Computed values

## monoclinic hafnium oxide [P2_1/c], calcium on the hafnium site
hybrid DFT (HSE06) results
remark: the host may rearrange around Ca_Hf(0)
metastable acceptor level (0/-1) above Ev: 1.55 eV
metastable acceptor level (0/-1) below Ec: 4.13 eV

## Si2N2O [Cmc21], vacancy of O next to a vacancy of O
DFT (r2SCAN) results
metastable triple donor level (+3/+2) above Ev: -0.54 eV
metastable double donor level (+2/+1) above Ev: 0.83 eV
metastable donor level (+1/0) above Ev: 0.39 eV

## α-quartz SiO2 [P3221], F on O's site next to a vacancy of O
DFT (r2SCAN) results
metastable double donor level (+2/+1) above Ev: 0.37 eV

## monoclinic ZrO2 [P21/c], Nb on Zr's site next to a vacancy of Zr
hybrid DFT (HSE06) results
metastable double acceptor level (-1/-2) above Ev: 1.84 eV
metastable double acceptor level (-1/-2) below Ec: 3.37 eV
metastable triple acceptor level (-2/-3) above Ev: 1.46 eV
metastable triple acceptor level (-2/-3) below Ec: 3.75 eV

## HfSiO4 [I41/amd], P on Si's site next to P on Si's site
DFT (r2SCAN) results
metastable double donor level (+2/+1) above Ev: 5.46 eV
metastable donor level (+1/0) above Ev: 3.74 eV
metastable acceptor level (0/-1) above Ev: 5.49 eV
metastable double acceptor level (-1/-2) above Ev: 4.80 eV
metastable triple acceptor level (-2/-3) above Ev: 5.78 eV

## α-alumina [R-3c], complex formed by carbon on the oxygen site and carbon on the oxygen site
DFT (r2SCAN) results
remark: a level of C_O–C_O may be missing
metastable triple donor level (+3/+2) above Ev: -0.11 eV
metastable triple acceptor level (-2/-3) above Ev: 5.40 eV

## β-gallium oxide, complex formed by sulfur on the oxygen site and a native oxygen interstitial
DFT (r2SCAN) results
metastable donor level (+1/0) above Ev: 1.17 eV
metastable double acceptor level (-1/-2) above Ev: 2.31 eV

## bixbyite scandium oxide, complex formed by zirconium on the scandium site and a missing scandium atom
DFT (r2SCAN) results
metastable acceptor level (0/-1) above Ev: 0.65 eV
metastable double acceptor level (-1/-2) above Ev: 0.60 eV